Calculations on AgBr2Cl6 (space group C2/c) with r²SCAN+rVV10 yield a hull distance of 43 meV/atom, a cohesion energy of 1.81 eV/atom and a density of 2.86 g/cc.

Calculations on PuLiCsO3 (space group P21/m) with r²SCAN+U yield a hull distance of 4 meV/atom and a density of 6.62 g/cc.

With r²SCAN+rVV10, we obtain for TlCs6As3 (space group P21/m) a hull distance of 0.0 meV/atom, a cohesion energy of 2.17 eV/atom, a density of 5.17 g/cc and a formation energy per atom including spin-orbit coupling of -0.550 eV/atom.

Calculations on HgK2F6 (space group P-3m1) with DFT (r2SCAN) yield a hull distance of 0.0 meV/atom, a cohesion energy of 2.83 eV/atom, a density of 4.67 g/cc and a formation energy per atom including spin-orbit coupling of -2.013 eV/atom.